Calculated properties

Calculations on LiInI₄O₁₂ in P-1, #2 with HSE06+D3 yield a unit cell volume (18 atoms) of 269.8 Å³.
Calculations on Cd₄ZnGa in P4/mmm, #123 with TM yield a unit cell volume (Z = 1) of 115.1 Å³.
Calculations on Co2AgAl3 in P4/mmm with SevenNet-l3i5 (machine-learned potential) yield a unit cell volume of 79.71 Å³ and a number of formula units Z of 1.
Calculations on K₄Ba₃V₄O₁₅ in R-3m, #166 with r2SCAN+U yield a unit cell volume (hexagonal axes) of 1547 Å³ and a number of atoms in the cell of 78.
With r2SCANh, we obtain for Tl₂CdAs₂Te₅ in R3m, #160 a unit cell volume (hexagonal axes) of 915.9 Å³, a number of atoms in the cell of 30 and a volume per atom of 30.53 Å³.
Calculations on Y₃NiAl₃Ge₂ in P-62m, #189 with MS2 yield a unit cell volume (Z = 1) of 171.6 Å³.
Calculations on double perovskite Ba₂TmRuO₆ with DFT (r2SCAN) yield a unit cell volume of 570.0 Å³ and a number of atoms in the cell of 40.
With PET-OMat-S (machine-learned potential), we obtain for CdSnPbCl₆ in P312, #149 a unit cell volume (9 atoms) of 266.7 Å³ and a volume per atom of 29.64 Å³.
With PET-OMat-S (machine-learned potential), we obtain for TaCoNiGa in P-42m a unit cell volume (16 atoms) of 212.1 Å³.
Calculations on Zr₃Hf₂NbN₆ in P3m1, #156 with MACE-MPA-0 (machine-learned potential) yield a unit cell volume of 142.0 Å³, a number of atoms in the cell of 12 and a volume per atom of 11.84 Å³.
With r2SCAN+U+rVV10, we obtain for UVI₆ in C2/m, #12 a unit cell volume (16 atoms) of 647.2 Å³.
Calculations on Ru₄Pd₄Ni in I4/mmm, #139 with DFT (PBEsol) yield a unit cell volume (Z = 2) of 245.3 Å³ and a volume per atom of 13.63 Å³.
With r2SCAN+U, we obtain for mariinskite (beryllium chromite) a unit cell volume of 253.7 Å³ and a number of formula units Z of 4.
With LAK, we obtain for epsilon-tellurium tetraiodide a unit cell volume (Z = 16) of 3668 Å³ and a volume per atom of 45.85 Å³.
With SevenNet-l3i5+D3(BJ) (machine-learned potential), we obtain for nitratine (sodium nitrate) a unit cell volume (hexagonal axes, 30 atoms) of 373.5 Å³.
With PET-MAD-S 1.6 (machine-learned potential), we obtain for Rh3Ga in I4/mmm a unit cell volume of 109.7 Å³ and a number of formula units Z of 2.